Computed values

Task: estimate the r2SCAN meta-GGA result for K3CaF6 in P21/c.
Answer: magnetisation 0.063 T and spin polarisation at Fermi level -100 %

Q: What does r²SCAN+SOC give for Cs2Zn2O3 in C2/m?
A: The valence spin splitting is 0.00 meV, the valence spin splitting coefficient α is 0.00 eV Å, the conduction spin splitting is 0.00 meV and the conduction spin splitting coefficient α is 0.00 eV Å.

Task: estimate the r2SCAN meta-GGA result for hexagonal close-packed Pb.
Answer: states at the Fermi level 0.52 per eV per atom

Q: What does r2SCAN meta-GGA give for pyrochlore Lu2Ge2O7 in Fd-3m (at T = 600 K)?
A: The frequency below which heat is carried in 100 nm grains (50%) is 94 cm-1 and the frequency below which heat is carried in 100 nm grains (90%) is 416 cm-1.

Task: estimate the r2SCAN meta-GGA result for YIrF6 in R-3.
Answer: energy of formation -2.94 eV per atom

Q: What does r2SCAN meta-GGA give for LuScCu2O2S2 in P4mm (remark: without LO-TO splitting)?
A: The top optical phonon is 584 cm⁻¹.

Q: What does r2SCAN meta-GGA give for CaHgSiO4·H2O in Cc?
A: The energy above hull is 29 meV/atom, the cohesive energy is 4.61 eV/atom, the density is 4.93 g/cm³ and the formation energy with spin-orbit coupling is -2.005 eV/atom.

Task: estimate the r2SCAN meta-GGA result for the 99Ru Mössbauer parameters of Zr4V4Ni3Ru in Amm2.
Answer: isomer shift against Ru metal (Ru) 0.32 mm/s, quadrupole coupling (Ru) -0.38 mm/s, field gradient Vzz (Ru) -4.88 ×10²¹ V/m² and field gradient's asymmetry (Ru) 0.88

Task: estimate the r²SCAN+SOC result for Ag2Mn2AlS6 in C2/m.
Answer: orbital moments (spins along b, Ag) 0.012 μB

Q: What does r2SCAN meta-GGA give for Ti4CuN2 in Cmcm?
A: The quadrupole coupling size (N) is 0.111 MHz and the highest NQR line (N) is 0.095 MHz.

Q: What does r²SCAN+rVV10 give for Cs6ZnCl8 in R-3?
A: The energy of formation is -2.12 eV per atom.

Q: What does r²SCAN+D3(BJ)-ATM give for YAgSSe in Cmm2 (+2.25% uniaxial strain along [010], other dimensions held) (remark: doubtful)?
A: The static permittivity is 18.0.